DFT results

When cubic Mg2Pd in #227 is calculated with DFT-r2SCAN, the net moment is 0.00 μB per atom.